1. arsenopyrite-type FeSbS: r²SCAN shifted to the HSE06 gap calculated absorption onset relative to the band gap 0.43 eV, direct absorption onset at α = 10 μm⁻¹ 1.86 eV, direct contribution to the absorption coefficient at 589 nm 20 per μm, ideal solar cell efficiency η (thickness L = 0.5 μm, direct absorption) 20.1 %
2. CdZnS2 in Pmn21: r²SCAN shifted to the HSE06 gap calculated absorption onset relative to the band gap 0.12 eV, direct absorption onset at α = 10 μm⁻¹ 3.98 eV, direct contribution to the absorption coefficient at 589 nm 0.00 per μm, ideal solar cell efficiency η (thickness L = 0.5 μm, direct absorption) 9.0 %
3. SrMg₃GeN₄ in Cm, #8: r²SCAN shifted to the HSE06 gap calculated absorption onset relative to the band gap 0.32 eV, direct absorption onset at α = 10 μm⁻¹ 3.50 eV, direct contribution to the absorption coefficient at 589 nm 0.00 per μm, ideal solar cell efficiency η (thickness L = 0.5 μm, direct absorption) 8.8 %
4. Rb₄YNp₃S₈ in R3̄m, #166: r²SCAN+rVV10 shifted to the HSE06 gap calculated absorption onset relative to the band gap 0.06 eV, direct absorption onset at α = 10 μm⁻¹ 2.04 eV, direct contribution to the absorption coefficient at 589 nm 10 per μm, ideal solar cell efficiency η (thickness L = 0.5 μm, direct absorption) 29.7 %
5. CsTiBr₃ in C2/m, #12: r²SCAN+U+rVV10 shifted to the HSE06 gap calculated absorption onset relative to the band gap 0.33 eV, direct absorption onset at α = 10 μm⁻¹ 2.76 eV, direct contribution to the absorption coefficient at 589 nm 0.00 per μm, ideal solar cell efficiency η (thickness L = 0.5 μm, direct absorption) 8.2 %
6. Rb₂LiLuSb₂ in Ibam, #72: r²SCAN+rVV10 shifted to the HSE06 gap calculated absorption onset relative to the band gap 0.61 eV, direct absorption onset at α = 10 μm⁻¹ 2.48 eV, direct contribution to the absorption coefficient at 589 nm 0.40 per μm, ideal solar cell efficiency η (thickness L = 0.5 μm, direct absorption) 16.2 %
7. InUBr₅ in C2/c, #15: r²SCAN+U shifted to the HSE06 gap calculated absorption onset relative to the band gap 0.09 eV, direct contribution to the absorption coefficient at 589 nm 0.00 per μm, ideal solar cell efficiency η (thickness L = 0.5 μm, direct absorption) 8.1 %
8. KGe₃As₃ in Pnma, #62: r²SCAN+rVV10 shifted to the HSE06 gap calculated absorption onset relative to the band gap 0.25 eV, direct absorption onset at α = 10 μm⁻¹ 2.27 eV, direct contribution to the absorption coefficient at 589 nm 8.8 per μm, ideal solar cell efficiency η (thickness L = 0.5 μm, direct absorption) 26.0 %
9. GaSiTe in R-3m: r²SCAN+rVV10 shifted to the HSE06 gap calculated absorption onset relative to the band gap 1.27 eV, direct absorption onset at α = 10 μm⁻¹ 2.82 eV, direct contribution to the absorption coefficient at 589 nm 0.24 per μm, ideal solar cell efficiency η (thickness L = 0.5 μm, direct absorption) 7.8 %
10. Ba₃TiMo₂O₉ in C2, #5: r²SCAN+U shifted to the HSE06 gap calculated absorption onset relative to the band gap 0.41 eV, direct absorption onset at α = 10 μm⁻¹ 1.75 eV, direct contribution to the absorption coefficient at 589 nm 28 per μm, ideal solar cell efficiency η (thickness L = 0.5 μm, direct absorption) 20.0 %
11. Fe5Sn(PO4)6 in R3: r²SCAN+U shifted to the HSE06 gap calculated absorption onset relative to the band gap 0.01 eV, direct absorption onset at α = 10 μm⁻¹ 3.18 eV, direct contribution to the absorption coefficient at 589 nm 0.00 per μm, ideal solar cell efficiency η (thickness L = 0.5 μm, direct absorption) 8.4 %
12. K₃TaPo₂Se₂ in Fmm2, #42: r²SCAN+rVV10 shifted to the HSE06 gap calculated absorption onset relative to the band gap 0.03 eV, direct absorption onset at α = 10 μm⁻¹ 2.56 eV, direct contribution to the absorption coefficient at 589 nm 2.7 per μm, ideal solar cell efficiency η (thickness L = 0.5 μm, direct absorption) 22.9 %
13. CaMg5Bi4 in P-3m1: r²SCAN+rVV10 shifted to the HSE06 gap calculated absorption onset relative to the band gap 0.44 eV, direct absorption onset at α = 10 μm⁻¹ 1.86 eV, direct contribution to the absorption coefficient at 589 nm 18 per μm, ideal solar cell efficiency η (thickness L = 0.5 μm, direct absorption) 11.8 %
14. Sm2H4S in R-3m: r²SCAN shifted to the HSE06 gap (remark: 4f levels left out) calculated absorption onset relative to the band gap 0.18 eV, direct absorption onset at α = 10 μm⁻¹ 3.01 eV, direct contribution to the absorption coefficient at 589 nm 5.6 per μm, ideal solar cell efficiency η (thickness L = 0.5 μm, direct absorption) 18.6 %
15. Tl3TbBi2S6 in C2/m: r²SCAN+rVV10 shifted to the HSE06 gap (remark: 4f levels left out) calculated absorption onset relative to the band gap 0.62 eV, direct absorption onset at α = 10 μm⁻¹ 2.55 eV, direct contribution to the absorption coefficient at 589 nm 0.53 per μm, ideal solar cell efficiency η (thickness L = 0.5 μm, direct absorption) 13.3 %
16. Sm₃Tb₅N₈ in R3̄m, #166: r²SCAN shifted to the HSE06 gap (remark: 4f levels left out) calculated absorption onset relative to the band gap 0.19 eV, direct absorption onset at α = 10 μm⁻¹ 1.06 eV, direct contribution to the absorption coefficient at 589 nm 23 per μm, ideal solar cell efficiency η (thickness L = 0.5 μm, direct absorption) 21.4 %